With r2SCAN, we obtain for triclinic Mg3Al4Mo(HPO4)4(PO4)4·8H2O (P1) a unit-cell volume of 763.8 Å³ and a number of atoms in the cell of 76.
Calculations on trigonal potassium sulphite (P-3m1) with r2SCAN yield a unit cell volume of 212.8 Å³ and a number of atoms in the cell of 12.
Calculations on tetragonal ordered BaCoSi0.75Ge0.25 (I4mm) with PBEsol yield a cell volume V (24 atoms) of 601.2 Å³.
Calculations on cubic barium iridium trioxide (Pm-3m) with PBE yield a volume of the conventional unit cell of 67.97 Å³ and a number of formula units Z of 1.
Calculations on triclinic Hf4TiSnS12 (hafnium titanium tin sulfide) (P-1) with rev-vdW-DF2 yield a volume of the unit cell (Z = 1) of 391.4 Å³.
Calculations on hexagonal PuPdPb intermetallic (P6_3/mmc) with r2SCAN yield a volume of the conventional unit cell (Z = 2) of 135.0 Å³ and a volume per atom of 22.50 Å³.
Calculations on NbMoIrAg (Pmm2) with PET-OMat-S (machine-learned potential) yield a cell volume V (Z = 1) of 64.65 Å³ and a volume per atom of 16.16 Å³.
Calculations on orthorhombic BaSr3Cu8O16 (barium strontium copper oxide) (Cmmm) with PBEsol yield a unit cell volume of 793.5 Å³ and a number of formula units Z of 2.